Calculated properties

Calculations on GeO₅W [Pmc2₁, No. 26] with PBEsol yield a conventional cell volume (Z = 2) of 171.5 Å³.
Calculations on GeO₈SiZr₂ [I-4m2, No. 119] with r²SCAN yield a unit-cell volume of 273.4 Å³ and a number of formula units Z of 2.
With PBEsol, we obtain for CsF₂O₂ [C2/m, No. 12] a cell volume (10 atoms) of 256.8 Å³ and a volume per atom of 25.68 Å³.
Calculations on AgBa₂FeO₆ [Fm-3m, No. 225] with r²SCAN (remark: not the ground state) yield a cell volume V of 524.9 Å³, a number of atoms in the cell of 40 and a volume per atom of 13.12 Å³.
Calculations on N₁₆Ta₃Zr₁₃ [Pm-3m, No. 221] with r²SCAN yield a volume of the conventional unit cell of 752.6 Å³, a number of formula units Z of 2 and a volume per atom of 11.76 Å³.
With r²SCAN, we obtain for CaRhPd6 [P63/mmc] a unit cell volume (Z = 2) of 250.4 Å³.
With PBEsol+D3(BJ), we obtain for AgRbS₂Zn [C2/c, No. 15] a unit cell volume (20 atoms) of 448.3 Å³.
With r²SCAN, we obtain for Co₅MoNbW [Amm2, No. 38] (remark: doubtful) a unit cell volume (16 atoms) of 200.7 Å³.
Calculations on B₂GaP₃ [Imm2, No. 44] with AM05 yield a volume of the unit cell (Z = 2) of 168.2 Å³.
Calculations on Al₃Mn₂Ni [P4/mmm, No. 123] with r²SCAN yield a cell volume V (Z = 1) of 78.54 Å³.
With r²SCAN, we obtain for Al₄BPSb₄ [R3m, No. 160] a cell volume (hexagonal axes) of 760.1 Å³, a number of atoms in the cell of 30 and a volume per atom of 25.34 Å³.
With PBEsol, we obtain for CaHf₄O₁₂SnZn₂ [Immm, No. 71] a unit-cell volume (Z = 2) of 488.2 Å³ and a volume per atom of 12.20 Å³.
With AM05, we obtain for HgPb₃S₅Sn [R3m, No. 160] a volume of the unit cell (hexagonal axes, 30 atoms) of 742.0 Å³.
With MACE-MPA-0+D3(BJ) (machine-learned potential), we obtain for C5H3Cl2HgI2As [C2/c] a unit-cell volume (112 atoms) of 2445 Å³.
With PBEsol, we obtain for Bi₂Cd₅P₂Zn [Cmmm, No. 65] a cell volume of 540.5 Å³ and a number of formula units Z of 2.
With r²SCAN, we obtain for Mg₃Pt₄Zr [Pmma, No. 51] a unit cell volume (16 atoms) of 262.2 Å³.
Calculations on AgNi₄ [C2/m, No. 12] with BEEF-vdW yield a volume of the unit cell of 126.2 Å³ and a number of atoms in the cell of 10.
Calculations on C₃HfTi₅ [P31m, No. 157] with PET-OMAD-S (machine-learned potential) yield a unit cell volume of 121.9 Å³, a number of formula units Z of 1 and a volume per atom of 13.55 Å³.
With PBE, we obtain for MoO₆W [P4/mmm, No. 123] a volume of the conventional unit cell of 111.1 Å³ and a number of formula units Z of 1.
With optB86b-vdW, we obtain for CaPt3Al2 [P6/mmm] a unit-cell volume of 106.3 Å³ and a number of atoms in the cell of 6.
With r²SCAN+U, we obtain for RbSrPu2I8 [P2/m] a volume of the conventional unit cell of 581.3 Å³ and a number of atoms in the cell of 12.
Calculations on GeLiMg₂ [Fm-3m, No. 225] with PBE yield a volume of the conventional unit cell of 306.7 Å³, a number of formula units Z of 4 and a volume per atom of 19.17 Å³.
With r²SCAN+rVV10, we obtain for CoIr₅ [P4/mmm, No. 123] a unit-cell volume (Z = 1) of 81.42 Å³ and a volume per atom of 13.57 Å³.
With PET-OMAD-S (machine-learned potential), we obtain for AlAsGaN [R3m, No. 160] a unit cell volume (hexagonal axes) of 197.6 Å³, a number of atoms in the cell of 12 and a volume per atom of 16.46 Å³.
Calculations on Ba2LiCu [P4/mmm] with r²SCAN yield a unit cell volume of 144.9 Å³ and a number of formula units Z of 1.
Calculations on O₄SnW [P2₁/c, No. 14] with r²SCAN+rVV10 yield a volume of the unit cell of 376.1 Å³, a number of formula units Z of 4 and a volume per atom of 15.67 Å³.
Calculations on B₄Mg₃Mn₅O₁₆ [P1, No. 1] with r²SCAN+U yield a volume of the conventional unit cell of 277.2 Å³ and a number of atoms in the cell of 28.
Calculations on Nb6AgPd3 [Amm2] with r²SCAN+SOC yield a unit cell volume (20 atoms) of 339.9 Å³.
Calculations on LaPd2 [P4/nmm] with r²SCAN yield a unit cell volume (6 atoms) of 130.4 Å³.
With PET-OMat-S (machine-learned potential), we obtain for Mo₃N₂W [Imm2, No. 44] a unit cell volume of 147.0 Å³, a number of formula units Z of 2 and a volume per atom of 12.25 Å³.
Calculations on RuSi₂W [Fm-3m, No. 225] with r²SCAN yield a volume of the unit cell of 211.4 Å³ and a number of formula units Z of 4.
With PBEsol, we obtain for Bi₂N [I4₁/amd, No. 141] a conventional cell volume (Z = 4) of 250.9 Å³.